Compound  Symmetry  Functional  Remark  Total spin moment per formula unit [μB]
Co2 Hf1 V1  P4/mmm  r2SCAN-L  another spin order may be lower  3.18